Formula  Symmetry  Case  Theory  Remark  Result
Na2USnCl8  P2/m  -  r2SCAN+U  -  depth of the other spin channel's band edge below the valence band maximum 0.04 eV; energy separation between the spin-up and spin-down conduction band minima 1.05 eV
TlAlVF<sub>6</sub>  Imma  -  r2SCAN+U  -  molecular-field ordering temperature 19 K; paramagnetic Curie–Weiss temperature -19 K; magnon bandwidth 3.3 meV; max. magnon speed 1.8 km/s
non-crystalline tungsten-oxygen (25 at.% W and 75 at.% O)  -  Ce<sub>W</sub>, ⟨…⟩ over sites  HSE06  this method missed its lab check; a learned potential made the glass  0 → -1 charge transition level above the valence band top, atoms fixed in the relaxed structure of charge state 0 3.61 eV; vertical defect level below E<sub>c</sub>, charge state 0 to -1 0.21 eV; -3 → -2 charge transition level above the valence band top, atoms fixed in the relaxed structure of charge state -3 1.66 eV; vertical defect level below E<sub>c</sub>, charge state -3 to -2 2.15 eV
Na<sub>2</sub>ErYSe<sub>4</sub>  P2/m  -  r2SCAN+rVV10  4f levels left out  distance to the convex hull 0.0 meV per atom; volumetric mass density 5.16 g cm⁻³
La<sub>2</sub>CoFeO<sub>6</sub>  R-3  at T = 300 K  r2SCAN+U  -  median mean free path of heat-carrying phonons 5.8 nm; median heat-carrier speed 2.7 km/s; median heat-carrier lifetime 2.7 ps
Cs<sub>6</sub>InAs<sub>3</sub>  P2<sub>1</sub>/m  -  r2SCAN+rVV10 and r2SCAN  -  electron–LO-phonon coupling constant α<sub>e</sub> 1.29; electron polaron binding energy 18 meV; conduction-band polaron mass 0.36 mₑ; average ħω_LO 14 meV
Rb6AtCl5  C2/m  -  r2SCAN+rVV10  -  heat of formation -2.13 eV atom⁻¹
SiC(110) (F-43m)/tetragonal SnO<sub>2</sub>(110) heterostructure  -  -  r2SCAN+rVV10 with HSE06 band edges  -  band offset VBM(film) − VBM(substrate) 1.33 eV; band offset CBM(film) − CBM(substrate) 0.705 eV
layered perovskite Sr<sub>2</sub>IrO<sub>4</sub>  -  at T = 300 K  r2SCAN  -  cubic-to-harmonic force ratio in percent at classical thermal displacements 17; percentage of the inverse lifetime of heat-carrying phonons due to four-phonon collisions 16; 100 × κ<sub>C</sub>/(κ<sub>P</sub> + κ<sub>C</sub>) 16
CuAl<sub>2</sub>O<sub>4</sub>  Fd-3m  -  PBE0  -  computed E<sub>g</sub> 3.63 eV
Tl<sub>3</sub>AtF<sub>2</sub>  P2<sub>1</sub>/m  -  r2SCAN+rVV10 shifted to the HSE06 gap  -  energy at which direct absorption first reaches 1 per micrometre 3.08 eV; computed onset–gap separation (E<sub>onset</sub> − E<sub>gap</sub>) 0.32 eV; energy at which direct absorption first reaches 10 per micrometre 3.19 eV; linear absorption coefficient (direct transitions, 589 nm) 0.00 per μm; ideal solar cell efficiency for a 0.5 μm thick absorber with direct absorption only 3.4 %
face-centered cubic Pd(111) on tetragonal ZnF<sub>2</sub>(101)  -  -  r2SCAN+rVV10 with HSE06 band edges  this method failed a lab check: a barrier's change between two metals on one substrate  φ<sub>Bn</sub> 2.22 eV; φ<sub>Bp</sub> 3.93 eV
MgZn<sub>3</sub>Ge<sub>4</sub>O<sub>12</sub>  C2  -  r2SCAN  -  computed E<sub>g</sub> 2.87 eV
LiInSSe  I212121  -  SevenNet-0 (machine-learned potential)  -  B<sub>0</sub> 31 GPa
Li<sub>3</sub>Sc<sub>2</sub>TiS<sub>6</sub>  C2/m  -  r2SCAN  -  heat of formation -1.88 eV atom⁻¹
YPt<sub>2</sub>Ge<sub>2</sub>  C2/m  -  r2SCAN  -  Y 4d orbital occupancy per atom 2.0; mean energy of the filled yttrium 4d states measured from the Fermi level -3.02 eV; Pt 5d orbital occupancy per atom 9.0; mean energy of the filled platinum 5d states measured from the Fermi level -4.09 eV; Ge 4s orbital occupancy per atom 1.4; mean energy of the filled germanium 4s states measured from the Fermi level -9.54 eV
Zr2MoO6  P-1  -  r2SCAN+U  -  single-crystal elastic constant C44 142 GPa; single-crystal elastic constant C55 103 GPa; single-crystal elastic constant C66 140 GPa; single-crystal elastic constant C14 -1.5 GPa; single-crystal elastic constant C15 1.3 GPa; single-crystal elastic constant C16 -7.0 GPa
chalcopyrite AgInTe<sub>2</sub>  -  positive charge carriers (holes)  HSE06 + spin-orbit coupling  -  maximum power factor per unit relaxation time (PF/τ) at 300 K 5.2 ×10¹⁰ W/(m K² s); maximum power factor per unit relaxation time (PF/τ) at 600 K 15 ×10¹⁰ W/(m K² s); maximum power factor per unit relaxation time (PF/τ) at 900 K 28 ×10¹⁰ W/(m K² s)
Ca4Au5Zn2  P2/m  -  r2SCAN  -  interband ε<sub>2</sub> at 3 eV 5.3; interband ε<sub>2</sub> at 5 eV 4.8
AgMg2GeTe4  I-42m  -  r2SCAN+rVV10  -  Ag 4d PDOS at E<sub>F</sub> (states/eV/Ag atom) 0.10; Ge 4s PDOS at E<sub>F</sub> (states/eV/Ge atom) 0.84; Ge 4p PDOS at E<sub>F</sub> (states/eV/Ge atom) 0.044; Te 5s PDOS at E<sub>F</sub> (states/eV/Te atom) 0.020; Te 5p PDOS at E<sub>F</sub> (states/eV/Te atom) 0.68
LuPdGa2  Cmcm  -  r2SCAN  -  B<sub>0</sub> 114 GPa
Rb<sub>3</sub>In<sub>2</sub>I<sub>5</sub>  C2/m  -  PET-MAD-S 1.6 (machine-learned potential)  -  G<sub>H</sub> 5.51 GPa; E<sub>VRH</sub> 14.18 GPa; VRH Poisson's ratio 0.287; longitudinal wave speed c<sub>L</sub> in a polycrystal 2.158 km/s; polycrystalline transverse sound velocity 1.180 km/s; Θ<sub>D</sub> (elastic) 108.5 K
MgBe2N2  P-3m1  -  r2SCAN  -  B<sub>0</sub> 198 GPa
BiGeF<sub>7</sub>  P2<sub>1</sub>  -  r2SCAN  signs depend on the cell's orientation  linear electro-optic coefficient r<sub>52</sub> -0.12 pm/V; linear electro-optic coefficient r<sub>41</sub> -0.05 pm/V
BeSi<sub>4</sub>O<sub>9</sub>  C2  -  HSEsol  -  computed minimum direct band gap 7.73 eV; volumetric mass density 2.66 g cm⁻³; formation energy with respect to competing phases 32 meV per atom
Ca<sub>2</sub>Y<sub>2</sub>Pt<sub>3</sub>  R-3m  -  r2SCAN  -  volume-specific absorption cross-section σ<sub>abs</sub>/V of a small sphere in H₂O (400–700 nm) 29 μm²/μm³; volume-specific absorption cross-section σ<sub>abs</sub>/V of a small sphere in H₂O (700–1350 nm) 7.1 μm²/μm³
Pb<sub>2</sub>VOF<sub>6</sub>  C2/c  -  r2SCAN+U  -  single-crystal elastic constant C11 64.9 GPa; single-crystal elastic constant C12 47.8 GPa; single-crystal elastic constant C13 37.7 GPa; single-crystal elastic constant C22 84.7 GPa; single-crystal elastic constant C23 40.8 GPa; single-crystal elastic constant C33 80.8 GPa
MgAu<sub>2</sub>O<sub>4</sub>  I4<sub>1</sub>/a  -  HSE06  -  computed E<sub>g</sub> 3.10 eV
AgTeS2  Pmn21  at 4 GPa  r2SCAN  -  volume 22.3 Å³ per atom
LiCo<sub>2</sub>IO<sub>6</sub>  R3  (10-10) in-plane biaxial strain of +0.75%  HSE06  doubtful: the k-points may have missed a band edge, or a crossing of bands  computed E<sub>g</sub> 2.06 eV
LaFeO<sub>3</sub>  P4/mbm  -  PBEsol+DMFT  -  maximum PM-phase persistent d-shell moment 4.613 μ_B; largest equal-time local magnetic moment of any d shell 4.647 μ_B
HgGeI<sub>4</sub>  C2/m  -  r2SCAN+rVV10  -  ⟨V<sub>Bader</sub>⟩(Hg) 22.8 Å³; ⟨V<sub>Bader</sub>⟩(Ge) 19.2 Å³; ⟨V<sub>Bader</sub>⟩(I) 43.1 Å³